{"compound": "ZrSeS", "space_group": "P63mc", "method": "r2SCAN+rVV10", "m_h (∥ ab) [m_0]": 0.33, "c-axis hole effective mass [m_0]": 2.1}
{"compound": "HgNiOsO6", "space_group": "P312", "method": "r2SCAN+U", "average spin moment per Ni atom including induced moments [μB]": 2}
{"compound": "CdSe0.875S0.125–InSb0.4375P0.5625 heterointerface, (110) orientation, at the in-plane lattice constant of GaSb", "method": "HSE06 with spin–orbit coupling", "valence-band offset (CdSe0.875S0.125 minus InSb0.4375P0.5625) [eV]": -1.098, "calculated band gap of CdSe0.875S0.125 [eV]": 1.422, "calculated band gap of InSb0.4375P0.5625 [eV]": 0.529}
{"compound": "Nb2MoB2 (221)", "space_group": "P4/mbm", "method": "r²SCAN", "surface energy γ [J/m2]": 3.44}
{"compound": "AgBiMnCl6", "space_group": "P-31c", "method": "r2SCAN+U+rVV10", "electron eff. mass (ab plane) [m_0]": 0.77, "c-axis electron effective mass [m_0]": 6.0}
{"compound": "CaGa2O4 (calcium gallate)", "space_group": "Pna2_1", "system": "Si-on-Ga substitution (Si_Ga), Wyckoff position 4a at (0.09, 0.69, 0.67), chemical potentials most favourable to the defect", "method": "r2SCAN with HSE06 band edges", "remark": "further charges may be stable", "ΔE_f(q = +1) with the Fermi energy at the VBM [eV]": -3.54}
{"compound": "Zr2PTe2", "space_group": "R-3m", "method": "r2SCAN+rVV10", "average Bader volume per Zr atom [Å³]": 14.2, "average Bader volume per P atom [Å³]": 24.4, "average Bader volume per Te atom [Å³]": 36.4}
{"compound": "amorphous As29Ge19Si11Se41", "method": "r2SCAN+rVV10", "remark": "a learned potential made the glass", "harmonic c_V at 500 K [J g⁻¹ K⁻¹]": 0.341, "harmonic c_V at 600 K [J g⁻¹ K⁻¹]": 0.344}
{"compound": "Cu3Au12Al", "space_group": "P4/mmm", "method": "r²SCAN", "heat of formation [eV/atom]": -0.06}
{"compound": "ScTiCu4ZnAl", "space_group": "P4/mmm", "method": "r²SCAN", "nearest-neighbour bond length d(Cu–Al) [Å]": 2.57, "nearest-neighbour bond length d(Ti–Cu) [Å]": 2.57, "nearest-neighbour bond length d(Cu–Zn) [Å]": 2.67, "nearest-neighbour bond length d(Sc–Cu) [Å]": 2.67}
{"compound": "Ca2NH (calcium nitride hydride)", "space_group": "R-3m", "method": "HSE06", "calculated electronic band gap [eV]": 2.94}
{"compound": "ScNbPt2Sn2", "space_group": "Pmn2_1", "method": "r²SCAN", "elastic constant C11 [GPa]": 237, "elastic constant C12 [GPa]": 88.2, "elastic constant C13 [GPa]": 107, "elastic constant C22 [GPa]": 234, "elastic constant C23 [GPa]": 106, "elastic constant C33 [GPa]": 218}
{"compound": "Ba2SrCaCd", "space_group": "P4/mmm", "method": "r2SCAN-L", "near-Fermi-level density of states (DOS, window half-width ≈ 0.2 eV) [states/eV per atom]": 1.608}
{"compound": "Ti2MoSi2", "space_group": "P4/mbm", "method": "r²SCAN", "ω_p [eV]": 2.62, "root-mean-square Fermi velocity [×10⁵ m/s]": 3.46, "ρλ [×10⁻¹⁶ Ω m²]": 26.0, "minimum unscreened plasma frequency [eV]": 2.57, "highest plasma frequency ω_p in any direction [eV]": 2.70, "resistivity–mean free path product along the best axis [×10⁻¹⁶ Ω m²]": 23.9}
{"compound": "χ-WCo3", "system": "Co diffusion via vacancies, path: the easiest", "method": "r2SCAN on a learned potential's paths", "migration energy [eV]": 1.63}
{"compound": "Zr4BC3", "space_group": "Pm-3m", "system": "non-spin-polarized", "method": "r²SCAN", "heat of formation [eV/atom]": -0.84}